Calculated properties

CoPt2 (Immm), spins 90° spiral by GGA-PBEsol (remark: doubtful) -> energy relative to the parallel start 130.6 meV per Co atom